DFT results

C15H16Cl4S2Sn [C2/c] by r²SCAN+rVV10 => principal component of the electric field gradient at the tin site -5.14 ×10²¹ V/m², asymmetry parameter η of the Sn EFG tensor 0.23, principal component of the electric field gradient at the sulfur site -16.1 ×10²¹ V/m², asymmetry parameter η of the S EFG tensor 0.83, absolute value of the nuclear quadrupole coupling constant of sulfur 27.1 MHz, highest-frequency S NQR line 15.0 MHz
Ge4SeTe3 [Pm], at 4 GPa by r²SCAN => volume per atom 25 A^3/atom
NiSbS (nickel antimony sulfide) [Pmn2_1] by r²SCAN => Ni 3d contribution to N(E_F) in states per eV per Ni atom 0.68, Sb 5s contribution to N(E_F) in states per eV per Sb atom 0.096, Sb 5p contribution to N(E_F) in states per eV per Sb atom 0.24, S 3p contribution to N(E_F) in states per eV per S atom 0.22
Ba2TiIrO6 [Fm-3m] by r²SCAN => absorption cross section per particle volume (C_abs/V) for a small sphere immersed in water, 400 to 700 nm 11 μm²/μm³, absorption cross section per particle volume (C_abs/V) for a small sphere immersed in water, 700 to 1350 nm 0.82 μm²/μm³
Rb2Mo2O5(C2O4)2·2H2O [P2_1/c] by r²SCAN+U+rVV10 => minimum H–O interatomic distance 0.98 Å, minimum C–O interatomic distance 1.22 Å, minimum Mo–O interatomic distance 1.70 Å, minimum Rb–O interatomic distance 2.79 Å
B16FeMn3 [P2/m] by r²SCAN => DOS(E_F) 0.11 per eV per atom
ZrS3 (zirconium trisulfide) [P2_1/m], P_S defect, Wyckoff 2e, x = 0.03, y = 0.25, z = 0.83 by r²SCAN+rVV10 with HSE06 band edges => emission FWHM at room temperature for hole capture in charge state -1 0.30 eV
Co5Ir [Cmmm] by r²SCAN => number of 3d electrons per cobalt atom in filled states 7.7, Co 3d-band center vs. E_F (occupied states) -2.96 eV, number of 5d electrons per iridium atom in filled states 8.1, Ir 5d-band center vs. E_F (occupied states) -3.56 eV
InLi2NaRb4Te4 [I-42m] by PET-OMat-S (machine-learned potential) => volume per atom 37 A^3/atom
BNb4Si [P4/mcc] by r²SCAN => lightness in the CIE L*a*b* color space 80, colour parameter a* 1, colour coordinate b* 3, chroma (C*_ab) 4
X1 phase yttrium orthosilicate, H_i defect, defect formation energy minimized over growth conditions by r²SCAN with HSE06 band edges => defect formation energy with E_F halfway between the VBM and CBM 1.25 eV
BaLu2Te4 [Pnma], at T = 300 K by r²SCAN+rVV10 => ω at 50% κ_ph accumulation (100 nm grains) 40 cm^-1, ω at 90% κ_ph accumulation (100 nm grains) 90 cm^-1
B4Ca2CoIr2Rh2 [Fmmm] by r²SCAN => Fermi-level density of states 0.41 per eV per atom
film of amorphous Ta0.9Al0.1O2.4 on Si by dielectric-dependent PBE0 (remark: a learned potential made the glass; this method failed its lab check) => calculated E_g of the dielectric 5.748 eV
Ge in Pt at 400 K by r²SCAN => segregation energy at the most favorable site -1.15 eV, change in crystal volume due to one solute atom -0.633 Å^3
As2Cs2SnTe6 [P-3], 119Sn Mössbauer parameters by r²SCAN+rVV10 => chemical isomer shift of tin relative to SnO2 or CaSnO3 1.83 mm/s, quadrupole splitting ΔE_Q of Sn 0.17 mm/s, principal component of the electric field gradient at the tin site -2.11 ×10²¹ V/m², asymmetry parameter η of the Sn EFG tensor 0.00
PoRa [Fm-3m] by r²SCAN => optical dielectric constant calculated with r2SCAN 5.79
crystalline NbTiN2/amorphous HfSiO4, with 7 interfacial O atoms per nm² by r²SCAN with HSE06 band edges (remark: a learned potential made the glass; doubtful) => p-SBH 3.262 eV
BaYb2NiO5 [Immm], -0.75% uniaxial strain along [001] by HLE17 (remark: 4f moments left out) => highest spin moment of any atom 1.573 Bohr magnetons
PdSb3Ti2 [P-4m2] by PET-OMAD-S (machine-learned potential) => lowest ω_opt(Γ) (< 0 if imaginary) 77.07 cm^-1
AsCoRu [P-62m] by r²SCAN => magnetic moment per atom 0.6 μB/atom
Nd2US5 [Pnma], (001) surface, ending in S over 3 S, from the bulk band edges by r²SCAN (remark: 4f levels left out) => VBM depth below vacuum 5.2 eV
MgRh2Sc [P4/mmm] by r²SCAN => bulk elastic modulus 140 GPa
Pt5RhZn4 [P4/mmm] by r²SCAN => interband ε_2 averaged over 800–2500 nm 44
AgLaPdSr [Amm2] by r²SCAN => number of 5d electrons per lanthanum atom in filled states 2.2, La 5d-band center vs. E_F (occupied states) -1.85 eV, number of 4f electrons per lanthanum atom in filled states 0.1, La 4f-band center vs. E_F (occupied states) -1.93 eV, number of 4d electrons per palladium atom in filled states 9.4, Pd 4d-band center vs. E_F (occupied states) -3.04 eV
Pb4ZnS4Te [I4/m] by MACE-MPA-0 (machine-learned potential) => ΔH_f -0.4 eV per atom
Ba2Au3Sn4As [P-4m2] by vdW-DF-cx => density of states N(E) averaged over approximately E_F ± 0.2 eV 0.403 states/eV per atom
Bi2Se2Te [R3m], 2D form, 1 ML by PET-OMat-S+D3(BJ) (machine-learned potential) => cleavage energy 0.4 J/m2
O5PuV [C2/c] by r²SCAN => volume per atom 16 A^3/atom
Ba5N6Zr2 [C2/c] by r²SCAN => minimum Zr–N interatomic distance 2.06 Å, minimum Ba–N interatomic distance 2.60 Å
Hf4ScTi [C2] by r²SCAN => resistivity–mean free path product along the worst axis 23.8 ×10⁻¹⁶ Ω m²
γ-copper(I) iodide [F-43m] by HSE06 with spin-orbit coupling where it matters, averaged at 300 K, over all directions => ⟨m_h*⟩ (HSE06) 0.62 mₑ [experiment: hole mass 1.4 m_e (from emission band temperature shift, exciton-electron collision emission)]